First-principles data

| formula | symmetry | method | compression modulus [GPa] | experiment |
|---|---|---|---|---|
| Ti₃Ta₂N₄ | P3̄m1 | r²SCAN | 295 | - |
| Nb₃CSb | Cmcm | r²SCAN | 172 | - |
| Sr₆CdHf(BO₃)₆ | R3̄ | r²SCAN | 79 | - |
| Ba₂Pd₆InP | R3̄m | r²SCAN | 82 | - |
| hexagonal CrH | P63/mmc | revPBE+D3 | 274 | bulk modulus 248 GPa (298 K, DAC XRD compression) |
| BaZn₂GaSn | I4mm | r²SCAN | 51 | - |
| SrGeP₂ | I4̄2d | r²SCAN | 53 | - |
| Hg₂Mo₂O₇ | P1̄ | r²SCAN | 45 | - |
| Au₂Bi₂Sb | R3̄m | r2SCAN+rVV10 | 81 | - |
| rock-salt ZrC | - | vdW-DF3-opt2 | 231 | bulk modulus 214.2 GPa (NaCl type (B1), 298 K, sample density 6.118 g/cm3) |
| Li2CdZnSb2 | R3m | PBEsol | 45 | - |
| MgCu₆Zn₆ | Immm | r²SCAN | 114 | - |
| TiMnFe | Imma | r²SCAN | 125 | - |
| La₂MgCu₂ | P4/mbm | r2SCAN+rVV10 | 54 | - |
| Hf3WFe8 | R3m | r²SCAN | 171 | - |
| CaRh₂Zn₂B | P4/mmm | r²SCAN | 124 | - |